First-principles data

rhombohedral BiLi2CsBr6 (R-3, no. 148), palladium-for-lithium substitution, 1 in 6 by DFT-PBEsol → calculated maximum gap around the Fermi energy 0.798 eV, calculated energy gap between occupied and unoccupied states 0.563 eV